DFT results

| compound | symmetry | case | theory | remark | result |
|---|---|---|---|---|---|
| Ga4Ni5Mn | P4/mmm | pressure: 5 GPa | PBEsol+SOC | - | average DOS within approximately ±0.2 eV of the Fermi level 0.521 states/eV per atom; highest spin magnetic moment among all atomic sites 3.430 Bohr magnetons; maximum absolute m_orb over all atomic sites 0.020 Bohr magnetons |
| CoFe2(PO4)3 | R-3c | - | r2SCAN+U and HSE06 | - | electronic contribution to the dielectric constant 4.14; ionic permittivity 8.70; refractive index n 2.03; birefringence 0.115; normal-incidence reflectance below the band gap 0.116; clamped-ion polarisability 25.9 Å³ per formula unit |
| TaNbPd4 | Pmmm | - | DFT (LDA) | doubtful: it includes the strain energy of another functional's geometry | enthalpy of formation -0.5 eV/atom |
| RbLiY2Se4 | Cmcm | - | r2SCAN+rVV10 | - | minimum Li–Se interatomic distance 2.46 Å; minimum Y–Se interatomic distance 2.84 Å; minimum Rb–Se interatomic distance 3.32 Å |
| Ti2PS2 | R-3m | - | r2SCAN+rVV10 | - | average partial charge on titanium by Bader partitioning 1.69 e; average partial charge on phosphorus by Bader partitioning -1.52 e; average partial charge on sulfur by Bader partitioning -0.93 e |
| SrCaNF | R3m | Li on Ca's site, in the growth that favours it most | r2SCAN with HSE06 band edges | further charges may be stable | formation energy (charge 0, Fermi level at VBM) 1.69 eV; formation energy (charge -1, Fermi level at VBM) 2.47 eV |
| BaYMgNbO6 | P1 | - | DFT-r2SCAN | signs depend on the cell's orientation | d33 coefficient for second-harmonic generation 0.77 pm/V; d32 coefficient for second-harmonic generation 0.62 pm/V; d16 coefficient for second-harmonic generation -0.21 pm/V; d14 coefficient for second-harmonic generation -0.10 pm/V |
| Eu2H3Cl | P-3m1 | - | DFT-r2SCAN | - | average self-force constant of Eu 94 N/m; average self-force constant of H 46 N/m; average self-force constant of Cl 47 N/m |
| KYTe2 | R-3m | (10-11) surface | r2SCAN+rVV10 | - | surface energy γ 0.6 J/m2 |
| B2 AlFe | - | +1.6% biaxial strain parallel to (111), zero out-of-plane strain | PBEsol+DMFT | - | largest screened d-shell local moment in the paramagnetic phase 0.636 Bohr magnetons; instantaneous d-shell moment (maximum over sites) 1.756 Bohr magnetons; quasiparticle mass enhancement factor m*/m_b 1.765 |
| Mo2YSbO9 | C2/c | N_O, 8f site at (0.19, 0.41, 0.92) | DFT-HSE06 | - | (0/+) charge transition level above the VBM 1.06 eV; (0/+) charge transition level below the CBM 3.17 eV; (-/0) charge transition level above the VBM 1.41 eV; (-/0) charge transition level below the CBM 2.82 eV |
| ZrSe3 | P2_1/m | V_Se, crystallographic site 2e at (0.61, 0.25, 0.83), synthesis conditions most favoring the defect | r2SCAN+rVV10 with HSE06 band edges | - | formation energy (charge 0, Fermi level at VBM) 0.57 eV |
| KMgRhCl6 | P312 | - | DFT-PBEsol | - | lowest zone-center optical phonon frequency (negative if imaginary) 67.01 cm-1; relative permittivity ε_r (electronic contribution, averaged over directions) 3.238; mean long-wavelength refractive index 1.799; refractive index difference n_e − n_o -0.215 |
| Mg2SrSb2 | P-3m1 | T/K = 300 | r2SCAN+rVV10 | - | lattice thermal conductivity 8.1 W/(m K); lattice thermal conductivity κ_pure of isotopically pure material 8.3 W/(m K); κ_ph with boundary scattering for 100 nm grains 5.2 W/(m K); lattice thermal diffusivity (D_lat) 6.2 mm²/s; isochoric volumetric heat capacity 1.31 MJ/(m³ K); heat-capacity-weighted relative anharmonic linewidth (% of phonon frequency) 0.89 |
| InCu3Ni4 | Pmma | - | DFT-r2SCAN | - | Drude plasma energy ħΩ_p 3.96 eV; rms Fermi velocity ⟨v_F²⟩^(1/2) 3.53 ×10⁵ m/s; product of electrical resistivity ρ and carrier mean free path λ 12.7 ×10⁻¹⁶ Ω m²; lowest free-carrier plasma energy 3.62 eV; max. plasma freq. 4.23 eV; resistivity–mean free path product along the best axis 11.6 ×10⁻¹⁶ Ω m² |
| Y5Ni2Sb | I4/mcm | - | DFT-r2SCAN | - | average partial charge on yttrium by Bader partitioning 1.32 e; average partial charge on nickel by Bader partitioning -2.13 e; average partial charge on antimony by Bader partitioning -2.21 e |
| AgC6F5 | Cmcm | F vacancy, site 8g at 0.24 0.16 0.25 | r2SCAN+rVV10 with HSE06 band edges | further charges may be stable | E_ZPL (hole capture, initial charge -1) 2.84 eV; relaxation energy for hole capture in charge state -1 0.48 eV; average vibrational quantum for hole capture by a center of charge -1 115 meV; classical energy barrier for hole capture by multiphonon emission at charge -1 2.87 eV; PL peak position for radiative hole capture by the -1 charge state 2.36 eV; photoluminescence linewidth at room temperature for recombination of a valence-band hole with the defect in charge state -1 0.56 eV |
| SrRuO3(010) on LaOF(001) | - | - | r2SCAN+rVV10 | - | smallest cross-interface atomic separation 1.97 Å; potential step due to the interface dipole -0.99 eV |
| VInCl2F | P4/mmm | - | r2SCAN+U shifted to the HSE06 gap | - | long-wavelength refractive index 2.06; electronic contribution to the dielectric constant 4.26; RI at 589 nm 2.16; optical birefringence (λ → ∞) 0.010; double refraction for 589 nm light 0.014; direct absorption onset at α = 1 μm⁻¹ 2.93 eV |
| V3Se2 | I4/mmm | - | rVV10 | - | lowest zone-center optical phonon frequency (negative if imaginary) 63.32 cm-1 |
| Ga3AsTe2Se | Cm | - | r2SCAN+SOC | The undoped crystal's own electrons and holes change the coefficient by 10 μV/K or more up to 10¹⁸ per cm³ at 900 K, and the second set's often at heavier doping and lower temperature too. Those values hang on the gap, and on giving electrons and holes the same relaxation time. r2SCAN usually makes a gap too narrow. HSE06 gives these bands a gap of 1.31 eV | electrical conductivity per relaxation time σ/τ of the undoped material at 600 K 0.00081 ×10¹⁸ per Ω m s; electrical conductivity per relaxation time σ/τ of the undoped material at 900 K 0.030 ×10¹⁸ per Ω m s |
| Pt9Ni2Cr | P4/mmm | - | DFT-r2SCAN | - | minimum Ni–Pt interatomic distance 2.72 Å; minimum Pt–Pt interatomic distance 2.72 Å; minimum Cr–Pt interatomic distance 2.74 Å |
| V6CuO15 | P1 | - | r2SCAN+U shifted to the HSE06 gap | - | calculated onset–gap separation (E_onset − E_gap) 0.00 eV; direct absorption onset at α = 10 μm⁻¹ 1.39 eV; direct-transition absorption coefficient α(589 nm) 9.4 per μm; photovoltaic efficiency limit of a 0.5 μm film from direct optical transitions 27.2 % |
| In2Ge2ScGaTe6 | C2 | - | DFT-r2SCAN | doubtful: the cell and its end members may not have kept one structure | excess enthalpy over a mechanical mixture of Imm2 InGeGaTe3 and Imm2 InGeScTe3 -10.33 meV/atom |